Calculated properties

Ta4Fe4Si7 in I4/mmm, tetragonal; DFT (r2SCAN); isochoric heat capacity (50 K) 52 J/(mol K); isochoric heat capacity (100 K) 154 J/(mol K); isochoric heat capacity (200 K) 278 J/(mol K); isochoric heat capacity (298 K) 322 J/(mol K); isochoric heat capacity (600 K) 360 J/(mol K); isochoric heat capacity (1000 K) 369 J/(mol K)
zinc-blende SiGe; DFT (PBEsol); mean linear thermal expansion coefficient at 300 K 4.185 10⁻⁶/K; mean Grüneisen parameter at 300 K 0.605; heat capacity at constant pressure at 300 K 43.18 J/(mol K); entropy at 298.15 K 51.26 J/(mol K)
SrPd2Si2 in I4/mmm, tetragonal; PBEsol+DMFT; electronic heat capacity coefficient γ 6.495 mJ/(mol K²)
BaIr2Ru in R3m, rhombohedral; PBEsol+DMFT; electronic heat capacity coefficient γ 17.152 mJ/(mol K²)
LiRuO3 in R-3c, rhombohedral, (11-20) slab, d_slab = 5.1 Å; PBEsol+DMFT; electronic heat capacity coefficient γ 11.870 mJ/(mol K²)
2H-CuGaO2 in P63/mmc; DFT (r2SCAN); mean linear thermal expansion coefficient at 300 K 6.200 10⁻⁶/K; thermal expansion coefficient across the c axis at 300 K 8.287 10⁻⁶/K; thermal expansion coefficient along the c axis at 300 K 2.027 10⁻⁶/K; mean Grüneisen parameter at 300 K 1.065; heat capacity at constant pressure at 300 K 77.08 J/(mol K); entropy at 298.15 K 82.00 J/(mol K); vs lab value: CuGaO2 (R-3m): standard entropy = 83.3 J/(mol K) (298 K)
Ba5Ag2N in Fmmm, orthorhombic; r2SCAN+rVV10; energy above hull 54 meV/atom; cohesive energy 3.09 eV/atom; states at Fermi level 0.71 per eV per atom; unenhanced Sommerfeld coefficient 13.36 mJ/(mol K²); density 4.85 g/cm³
HfWMn4 in F-43m, cubic; PBEsol+DMFT; electronic heat capacity coefficient γ 35.130 mJ/(mol K²)
amorphous Hf74La17Si9 oxide; r2SCAN+rVV10 (remark: a learned potential made the glass); vibrational entropy at 300 K 2.49 k_B per atom; zero-point energy 68.0 meV/atom
Ni2Pt6Au in C2/m; DFT (r2SCAN); energy above hull 55 meV/atom; cohesive energy 5.24 eV/atom; states at Fermi level 0.64 per eV per atom; unenhanced Sommerfeld coefficient 13.50 mJ/(mol K²); density 18.49 g/cm³; formation energy with spin-orbit coupling -0.028 eV/atom
Sr2AgAuBi2 in P-6m2; r2SCAN+rVV10; energy above hull 1 meV/atom; cohesive energy 3.43 eV/atom; states at Fermi level 0.04 per eV per atom; unenhanced Sommerfeld coefficient 0.54 mJ/(mol K²); density 8.45 g/cm³; formation energy with spin-orbit coupling -0.750 eV/atom
CuMgO2 in Cmme, orthorhombic; DFT (r2SCAN); isochoric heat capacity (50 K) 6.4 J/(mol K); isochoric heat capacity (100 K) 26.4 J/(mol K); isochoric heat capacity (200 K) 62.0 J/(mol K); isochoric heat capacity (298 K) 78.8 J/(mol K); isochoric heat capacity (600 K) 93.6 J/(mol K); isochoric heat capacity (1000 K) 97.6 J/(mol K)